Se on I's site in BiI3 (space group P-31m) (in equilibrium with the phases into which the crystal would decompose) was studied in r2SCAN+rVV10 with HSE06 band edges, where its E_form at the VBM (q = +1) equals 0.63 eV, its E_form at the VBM (q = 0) equals 1.15 eV and its E_form at the VBM (q = -1) equals 2.26 eV.

Within r2SCAN with HSE06 band edges, a missing S atom (v_{S}) in Cu2SiSeS2 (space group No. 44) (at the allowed chemical potentials that minimize its formation energy) is found to have an E_form at the VBM (q = 0) of 1.61 eV, an E_form at the VBM (q = -1) of 2.96 eV and an E_form at the VBM (q = -2) of 4.84 eV.

Sn on In's site in AgIn2PSe2 (space group I-4m2) (in the growth that favours it most) was studied in r2SCAN+rVV10 with HSE06 band edges, where its E_form at the VBM (q = +1) equals 0.12 eV, its E_form at the VBM (q = 0) equals 0.96 eV and its E_form at the VBM (q = -1) equals 2.38 eV.

Within r2SCAN with HSE06 band edges, a missing N atom (v_{N}) in Li2Mg2P3O9N (space group No. 198) (in equilibrium with the competing phases the host would decompose into) is found to have an E_form at the VBM (q = +3) of -5.18 eV, an E_form at the VBM (q = +1) of -0.39 eV, an E_form at the VBM (q = 0) of 4.17 eV, an E_form at the VBM (q = -1) of 8.96 eV, an E_form at the VBM (q = -2) of 14.91 eV and an E_form at the VBM (q = -3) of 20.96 eV.

Within r2SCAN+rVV10 with HSE06 band edges, a Zr substitutional on Sc (Zr_{Sc}) in CuScSb2S5 (space group No. 36) (at the allowed chemical potentials that minimize its formation energy) is found to have an E_form at the VBM (q = +1) of -0.65 eV, an E_form at the VBM (q = 0) of 0.91 eV and an E_form at the VBM (q = -1) of 2.49 eV.

Within r2SCAN+rVV10 with HSE06 band edges, C on Sb's site in Ga3AlSb4 (space group P-43m) (in the growth that favours it most) is found to have an E_form at the VBM (q = 0) of 2.54 eV and an E_form at the VBM (q = -1) of 2.56 eV.

Within r2SCAN with HSE06 band edges, Mn on Zn's site in BaZnO2 (space group P3121) (in the growth that favours it most) is found to have an E_form at the VBM (q = +3) of -4.17 eV, an E_form at the VBM (q = +2) of -3.22 eV and an E_form at the VBM (q = +1) of -1.88 eV.

Within r2SCAN+rVV10 with HSE06 band edges, a Cu-on-Tl antisite (Cu_{Tl}) in TlCuThSe3 (space group No. 63) (at the allowed chemical potentials that minimize its formation energy) is found to have an E_form at the VBM (q = 0) of 0.76 eV, an E_form at the VBM (q = -1) of 3.00 eV and an E_form at the VBM (q = -2) of 5.00 eV.